DFT results

Q: What does DFT-r2SCAN give for TaO2 (Pbca)?
A: The relative change in cell parameter a (%) for a relative volume change of 1% is 0.48, the axial strain ε_b (%) at a volume strain of 1% is 0.24 and the percent c-axis strain at 1% volumetric strain is 0.28.

Q: What does DFT-r2SCAN give for CuNbO3 (C2/m)?
A: The relative change in cell parameter a (%) for a relative volume change of 1% is 0.32, the axial strain ε_b (%) at a volume strain of 1% is 0.31 and the percent c-axis strain at 1% volumetric strain is 0.36.

Q: What does DFT-r2SCAN give for orthorhombic CoSe2 (Pnnm)?
A: The relative change in cell parameter a (%) for a relative volume change of 1% is 0.29, the axial strain ε_b (%) at a volume strain of 1% is 0.34 and the percent c-axis strain at 1% volumetric strain is 0.38.

Task: estimate the r2SCAN+rVV10 result for Sr2Ca2SbAsO (I4mm).
Answer: relative change in cell parameter a (%) for a relative volume change of 1% 0.29 and percent c-axis strain at 1% volumetric strain 0.41